Simulation summary

We ran HSE06 on Cr$_{2}$Ni (space group No. 69) and found that its lowest zone-center optical phonon frequency (negative if imaginary) is 70.82 cm-1.

When holes in hexagonal GeSb2Te4 (space group R-3m) is calculated with r²SCAN+SOC (remark: The undoped crystal's own electrons and holes change the coefficient by 10 μV/K or more up to 10¹⁸ per cm³ at 300 K, up to 10¹⁹ at 600 K and up to 10²⁰ at 900 K, and the second set's often at heavier doping and lower temperature too. Those values hang on the gap, and on giving electrons and holes the same relaxation time. r2SCAN usually makes a gap too narrow. HSE06 gives these bands a gap of 0.21 eV), the maximum PF/τ at 300 K with a Seebeck coefficient of at least 100 μV/K in magnitude is 18 ×10¹⁰ W/(m K² s).

We ran HSE06 on the hydrogen self-interstitial in K$_{2}$LiAlH$_{6}$ (space group No. 166) and found that its charge-state transition level (+/-) referenced to the VBM is 2.72 eV and its charge-state transition level (+/-) under the CBM is 0.97 eV.

When Bi on Mg's site in Mg4Se3S (space group R3m) is calculated with the study of a defect in HSE06 (with r²SCAN+rVV10's lattice and size correction), the donor level below the CBM (HSE06) is 1.35 eV, the defect acceptor charge transition level (CTL) relative to E$_{V}$ from the HSE06 hybrid functional is 3.02 eV and the distance of the deepest charge transition level from the closer band edge, calculated with HSE06 is 1.35 eV.

When DyCoSn$_{2}$ (space group No. 2) is calculated with r²SCAN, the g(E$_{F}$) is 0.29 per eV per atom.

When Ca$_{2}$ZrSnS$_{6}$ (space group No. 14) ((001) plane strained biaxially by -0.8%) is calculated with PET-OMat-S (machine-learned potential), the volume is 22.4 Å3/atom.

When Ca$_{3}$PdZn$_{8}$ (space group No. 166) is calculated with r²SCAN, the electric field gradient (EFG) V$_{zz}$ at palladium nuclei is -5.52 ×10²¹ V/m², the EFG asymmetry parameter η at the Pd site is 0.00, the magnitude of C$_{Q}$(Pd) is 88.1 MHz and the highest zero-field quadrupole resonance frequency of the Pd nuclei is 26.4 MHz.

We ran r²SCAN on magnesium aluminum oxide spinel (+2.4% [111] uniaxial strain) and found that its E$_{strained}$ − E$_{unstrained}$ is 6.150 meV atom⁻¹ and its σ (uniaxial, tension positive) is 8.709 GPa.

We ran r²SCAN+SOC on V$_{12}$FeGa$_{3}$ (space group No. 47) and found that its spin-only magnetisation is 0.11 T.

We ran r²SCAN+rVV10 on K$_{4}$Na$_{2}$AsP (space group No. 187) and found that its formation energy relative to the convex hull is 1 meV atom⁻¹, its cohesive energy E$_{c}$ is 2.04 eV per atom and its crystallographic density D$_{x}$ is 2.08 g/cc.

We ran r²SCAN on SrCdCu$_{4}$O$_{6}$ (space group No. 25) ((001) plane strained biaxially by +2.4%) and found that its longest Cd–X distance (X = first-shell neighbor) is 2.532 angstrom and its strain perpendicular to the (001) plane is -2.612 %.

We ran r²SCAN on CaFeAl$_{4}$ (space group No. 51) and found that its C11 is 151 GPa, its C12 is 62.0 GPa, its C13 is 26.3 GPa, its C22 is 125 GPa, its C23 is 44.8 GPa and its C33 is 123 GPa.

We ran r²SCAN on Sc8CAs3Te4 (space group R-3m) and found that its occupied As 4p band center relative to the Fermi level is -3.35 eV, its occupation n_5s per Te atom is 1.7, its occupied Te 5s band center relative to the Fermi level is -12.14 eV, its occupation n_5p per Te atom is 4.7 and its occupied Te 5p band center relative to the Fermi level is -3.76 eV.

When the (010) surface plane of AgZnGaTe$_{3}$ (space group No. 8) (thickness t = 4.3 Å) is calculated with HSE12, the calculated lowest direct bandgap is 2.834 eV.

We ran GGA-PBEsol on Au$_{6}$AgIn$_{3}$ (space group No. 11) and found that its volume is 19.6 Å3/atom.

When thallium incorporated on the aluminum sublattice in Ag$_{7}$Al (space group No. 225) (1/4 substitution) is calculated with LDA (remark: doubtful), the average DOS within approximately ±0.4 eV of the Fermi level is 0.260 states/eV per atom.